Q: What does DFT-r2SCAN give for monoclinic BiC3Pd5 in Cm?
A: The volume of the unit cell is 2051 Å³, the number of formula units Z is 16 and the volume per atom is 14.24 Å³.